Neutral As on the Sb site (next to 4 Ga) in In2Ga5As2Sb5 [Imm2] (28-atom simulation cell, with respect to the elemental phases) was studied in vdW-DF-cx (remark: doubtful: it includes the strain energy of another functional's geometry), where its defect formation enthalpy ΔHf equals -0.20 eV.
A neutral N vacancy (site 1 of 3) in In5N3P2 [R3m] (30-atom cell, from the pure elements) was studied in HSE (remark: doubtful: it includes the strain energy of another functional's geometry), where its defect formation enthalpy ΔHf equals 1.25 eV.